DFT results

Within r2SCAN+U, CsCuInP6O18 [P-1] is found to have an energy above hull of 0.0 meV/atom and a density of 3.29 g/cm³.
Within r2SCAN+U, PaCo₂CsO₆ [Cmcm, No. 63] is found to have an energy above hull of 123 meV/atom, a density of 5.36 g/cm³ and a formation energy with spin-orbit coupling of -2.199 eV/atom.
BiAgTl₂F₆ [C2/m, No. 12] was studied in r2SCAN meta-GGA, where its energy above hull equals 61 meV/atom, its cohesive energy equals 3.46 eV/atom, its density equals 7.39 g/cm³ and its formation energy with spin-orbit coupling equals -1.900 eV/atom.
Within r2SCAN meta-GGA, RuSr₂RbO₅ [Immm, No. 71] is found to have an energy above hull of 0.0 meV/atom, a cohesive energy of 4.94 eV/atom and a density of 5.30 g/cm³.
Within r2SCAN+U, Na6NpO6 [R-3] is found to have an energy above hull of 0.0 meV/atom and a density of 4.34 g/cm³.
Within r2SCAN meta-GGA, MgAg₄F₆ [P4/mnc, No. 128] is found to have an energy above hull of 75 meV/atom, a cohesive energy of 3.50 eV/atom and a density of 6.20 g/cm³.
Within r2SCAN meta-GGA, MgCaGe [P4/nmm, No. 129] is found to have an energy above hull of 23 meV/atom, a cohesive energy of 3.20 eV/atom and a density of 3.22 g/cm³.
When K2MnSO4F3 (Pbcn) is measured, the density is 2.87 g/cm³ (single crystal, X-ray density). Within r2SCAN+U, K₂MnSO₄F₃ [P2₁/c, No. 14] is found to have an energy above hull of 0.0 meV/atom and a density of 2.88 g/cm³.